DFT results

With r2SCAN + spin-orbit coupling, we obtain for n-type conduction in MgHgO2 (R-3m, rhombohedral) a Seebeck coefficient S at room temperature and doping concentration 1e+18 cm⁻³ of -573 uV/K, a Seebeck coefficient S at room temperature and doping concentration 1e+19 cm⁻³ of -376 uV/K, a Seebeck coefficient S at room temperature and doping concentration 1e+20 cm⁻³ of -186 uV/K and a Seebeck coefficient S at room temperature and doping concentration 1e+21 cm⁻³ of -49 uV/K.
With r2SCAN+U, we obtain for NiRhO4 (I41md, tetragonal) a reflectance at a wavelength of 450 nm of 23 %, a reflectance at a wavelength of 550 nm of 38 %, a reflectance at a wavelength of 633 nm of 43 % and a reflectance at a wavelength of 650 nm of 43 %.
Calculations on Mg4Zr12N15 (Im-3m, cubic) (non-spin-polarized) with r²SCAN yield a density ρ of 6.22 g/cc, a cohesion energy of 6.48 eV atom⁻¹ and a Fermi-level density of states of 0.192 per eV per atom.
Calculations on Tl2CeAg2Te4 (C2/m, monoclinic) with r2SCAN+rVV10 yield a stiffness coefficient c11 of 42.4 GPa, a stiffness coefficient c12 of 28.2 GPa, a stiffness coefficient c13 of 28.4 GPa, a stiffness coefficient c22 of 58.6 GPa, a stiffness coefficient c23 of 20.2 GPa and a stiffness coefficient c33 of 60.8 GPa.
With r²SCAN, we obtain for Fe5Co3 (P2/m, monoclinic) a Fe 3d PDOS per atom integrated over occupied states of 6.7, a normalized first moment of the occupied Fe 3d projected density of states about EF of -2.97 eV, a Co 3d PDOS per atom integrated over occupied states of 7.8 and a normalized first moment of the occupied Co 3d projected density of states about EF of -2.88 eV.
With PBEsol, we obtain for LaZn2GeC (Cmcm, orthorhombic) ((001) biaxial strain, ε = +0.8%) a R(589 nm) of 48.60 %, a refractive index n (λ = 589 nm) of 3.197, an optical extinction coefficient at a wavelength of 589 nm of 2.696, a refractive index n (λ = 193 nm) of 1.198 and an optical extinction coefficient at a wavelength of 193 nm of 2.024.
Calculations on Y2Au4Al (R-3m) with r²SCAN yield an Au–Al nearest-neighbor distance of 2.70 Å, a shortest Au–Au distance of 2.76 Å and an Y–Au nearest-neighbor distance of 2.96 Å.
With HSE06, we obtain for the (001) surface of Sb4Se3S3 (Pmc21, orthorhombic) (top layer Se, then Sb, from the bulk band edges) a surface ionization energy of 5.5 eV.
Calculations on Rb5Ag42 (P4/mmm, tetragonal) with r2SCAN+rVV10 yield a density ρ of 7.74 g/cc, a formation energy ΔEcp relative to the most competing phases of 29 meV per atom, a cohesion energy of 2.89 eV atom⁻¹ and a Fermi-level density of states of 0.30 per eV per atom.
With r²SCAN, we obtain for CaAg2Zn3 (P6/mmm) a Vzz(Ca) of 2.15 ×10²¹ V/m², a quadrupole asymmetry parameter for calcium of 0.00, a modulus of the calcium nuclear quadrupole coupling e²Qq/h of 2.12 MHz, a maximum calcium nuclear quadrupole resonance (NQR) frequency of 0.455 MHz, a Vzz(Ag) of -5.60 ×10²¹ V/m² and a quadrupole asymmetry parameter for silver of 0.00.
Calculations on the (201) surface of Ca2SeS (P-4m2, tetragonal) with r2SCAN+rVV10 yield a surface energy of 0.7 J m-2.
Calculations on Ca2Hf3ZrIr4 (C222, orthorhombic) with PBEsol yield an average DOS within approximately ±0.4 eV of the Fermi level of 0.613 states/eV per atom, a shear modulus (VRH average) of 34.36 GPa, a Young's modulus E in the Hill approximation of 94.78 GPa, a Γ-point frequency of the computational cell's topmost phonon branch of 237.1 cm^-1, a mixing enthalpy with respect to I4/mmm CaHf2Ir2 and I4/mmm CaZr2Ir2 of 0.491 meV per atom and a polycrystalline Poisson's ratio ν (Hill average) of 0.379.
With r2SCAN+rVV10, we obtain for In5As3Se3 (Cm, monoclinic) a mean atomic volume of 29 Å^3/atom.
With r2SCAN+rVV10, we obtain for Nb2IrSe6 (C2/m, monoclinic) an unscreened plasma energy of the conduction electrons of 1.97 eV, a smallest principal Drude plasma energy ħω_p of 0.40 eV, an energy of the lowest plasmon mode of 20.90 eV, a fraction of incident sunlight absorbed by an opaque specimen of 64 %, a luminous transmittance T_lum for a 10 nm thin film of 41 % and a width of the hyperbolic frequency range of 0.35 eV.
With r2SCAN+D4, we obtain for Sb2TeSe2 (R-3m, rhombohedral) a barrier height for layer gliding of 2.53 meV/Å² and an interlayer sliding barrier (at the harder gap if there are two) of 2.53 meV/Å².
Calculations on FeVSe4 (Cm, monoclinic) with r2SCAN + spin-orbit coupling yield a μ_orb of Fe (spins ∥ b) of 0.057 μB and a μ_orb of V (spins ∥ b) of -0.011 μB.
Calculations on double perovskite La2ZnRhO6 with r²SCAN yield a lattice vibrational free energy at 50 K of 55 meV per atom, a lattice vibrational free energy at 100 K of 53 meV per atom, a lattice vibrational free energy at 200 K of 41 meV per atom, a lattice vibrational free energy at 298 K of 21 meV per atom, a lattice vibrational free energy at 600 K of -77 meV per atom and a lattice vibrational free energy at 1000 K of -266 meV per atom.
Calculations on LaRuH5 (Immm, orthorhombic) with r2SCAN + spin-orbit coupling yield a spin splitting ΔEVB of 0.00 meV, a valence-band spin-splitting coefficient α of 0.00 eV Å, a spin splitting of the conduction band of 0.00 meV and a spin-splitting parameter α of the conduction band of 0.00 eV Å.
Calculations on Li2Zr2Ni2GaAl (P-4m2, tetragonal) with r²SCAN yield a Vzz(Al) of -0.102 ×10²¹ V/m², a quadrupole asymmetry parameter for aluminum of 0.00, a modulus of the aluminum nuclear quadrupole coupling e²Qq/h of 0.363 MHz and a maximum aluminum nuclear quadrupole resonance (NQR) frequency of 0.109 MHz.
Calculations on cubic perovskite CsPbF3 with r²SCAN yield an energy above the convex hull of 13 meV per atom, a cohesion energy of 3.92 eV atom⁻¹, a density ρ of 5.84 g/cc and a DFT+SOC formation energy of -2.624 eV atom⁻¹. When CsPbF3 (Pm-3m) is measured, the density is 6 g/cm³.
With r²SCAN, we obtain for CaGaAl (P4/nmm, tetragonal) a ħω_p of 3.20 eV, an rms band velocity at the Fermi level of 5.63 ×10⁵ m/s, a ρ0λ product of 29.4 ×10⁻¹⁶ Ω m², a minimum plasma energy ħω_p of 1.33 eV, a max. plasma freq. of 3.80 eV and a product of resistivity and electron mean free path along the most favourable axis of 21.6 ×10⁻¹⁶ Ω m².
Calculations on LiPbPaS4 (Imma, orthorhombic) with r2SCAN+rVV10 yield a Vzz(Pa) of 22.1 ×10²¹ V/m² and a quadrupole asymmetry parameter for protactinium of 0.75.
With r2SCAN with HSE06 band edges, we obtain for Te vacancy in PbTeO3 (P41) (remark: further charges may be stable) an unpaired electron count at charge +1 of 1, an unpaired electron count at charge 0 of 2, an unpaired electron count at charge -2 of 0.00 and an unpaired electron count at charge -4 of 0.00.
Calculations on Cs2OsBr5Cl (I4mm) with r2SCAN+rVV10 yield a hole effective mass in the ab plane of 1.7 mₑ.
Calculations on a neutral Mo vacancy (site 3 of 3) in NbMo7 (R-3m) (32-atom cell, Mo-rich) with r²SCAN yield a formation enthalpy of 3.7 eV.
With r²SCAN, we obtain for the (11-20) surface of hexagonal close-packed V (remark: perhaps lowered by a distortion) a surface energy of 1.7 J m-2. Experimentally, V (bcc, Im-3m) has a mean surface energy of 2.5 J/m².
Calculations on the (211) surface of Cu2BeSiTe4 (I-42m) with r²SCAN yield a surface energy of 0.4 J m-2.
Calculations on Rb2Co2PtTe6 (P-31m, trigonal) (temperature: 300) with r²SCAN yield a r2SCAN BTE lattice thermal conductivity along c at room temperature of 0.66 W m-1 K-1.
With r²SCAN, we obtain for RbIrTaO6 (Imm2, orthorhombic) a density ρ of 6.73 g/cc, a formation energy ΔEcp relative to the most competing phases of 21 meV per atom and a cohesion energy of 5.55 eV atom⁻¹.
Calculations on CaRhIrGa2 (P4/nmm, tetragonal) with r²SCAN yield a Ga 4p PDOS per atom integrated over occupied states of 2.2 and a normalized first moment of the occupied Ga 4p projected density of states about EF of -3.25 eV.
With PBEsol, we obtain for GaAl7N4As4 (R3m, rhombohedral) an average DOS within approximately ±0.4 eV of the Fermi level of 0.152 states/eV per atom.
Calculations on C4H8AgNO2S (P212121) with r2SCAN+rVV10 yield a Vzz(Ag) of -17.9 ×10²¹ V/m², a quadrupole asymmetry parameter for silver of 0.34, a Vzz(N) of -6.02 ×10²¹ V/m², a quadrupole asymmetry parameter for nitrogen of 0.50, a modulus of the nitrogen nuclear quadrupole coupling e²Qq/h of 2.98 MHz and a maximum nitrogen nuclear quadrupole resonance (NQR) frequency of 2.61 MHz.